Simulation summary

Crystal & Space group & Method & Result \\
\hline
Heusler Ru2MnGa & - & optB88-vdW & volume of the conventional unit cell (Z = 4) 214.6 Å³; volume per atom 13.41 Å³ \\
SnMoO4 & I41/a & r2SCAN+rVV10 & unit-cell volume (24 atoms) 333.8 Å³ \\
SrCaZn2 & Fm-3m & r²SCAN & volume of the unit cell 430.4 Å³; number of formula units Z 4; volume per atom 26.90 Å³ \\
strontium oxide & P4/nmm & rev-vdW-DF2 & unit cell volume (4 atoms) 66.63 Å³; volume per atom 16.66 Å³ \\
Bi2Mg4O9 & P-3c1 & r2SCANh & volume of the unit cell 340.5 Å³; number of atoms in the cell 30; volume per atom 11.35 Å³ \\
AuAl & Cmmm & r²SCAN & conventional cell volume (Z = 2) 67.86 Å³ \\
BaGdCl5 & C2/c & PBE+U & unit-cell volume 749.0 Å³; number of atoms in the cell 28 \\
ScInAl2N4 & I-4 & PBE & volume of the conventional unit cell (16 atoms) 204.3 Å³; volume per atom 12.77 Å³ \\
TiNb2 & Cmcm & r²SCAN & unit cell volume 212.9 Å³; number of atoms in the cell 12 \\
ScNi3As2 & C2/m & r²SCAN & unit cell volume 499.0 Å³; number of formula units Z 6 \\
Ag6CrCl12 & R-3 & r2SCAN+rVV10 & unit cell volume (hexagonal axes, 57 atoms) 1280 Å³; volume per atom 22.45 Å³ \\
Ca2AlGaN2 & Pmma & PBEsol & unit cell volume 187.7 Å³; number of formula units Z 2; volume per atom 15.65 Å³ \\
double perovskite Ba2DySbO6 & - & MS0 & unit cell volume (Z = 4) 605.1 Å³ \\
RbAu4Al6 & P-6m2 & PBEsol & cell volume 202.9 Å³; number of formula units Z 1 \\
Sc2RuGa & Fm-3m & r²SCAN & unit cell volume (Z = 4) 277.8 Å³ \\
AcIr4B4 & P4_2/n & PBEsol & cell volume V 237.4 Å³; number of formula units Z 2; volume per atom 13.19 Å³ \\